Compound; Functional; Remark; Result; observed
alpha-trilithium nitride; r²SCAN; -; "density 1.33 g/cm³; cohesive energy 2.83 eV/atom"; density 1.27 g/cm³ (hexagonal, 298 K)
amorphous In0.67Hf0.19Zn0.14O1.53; r²SCAN+rVV10; a learned potential made the glass; "density 7.328 g/cm³; Young's modulus 116.230 GPa; mean coordination of the cations 5.572; mean bond length 2.129 Å; formation energy -2.176 eV/atom"; -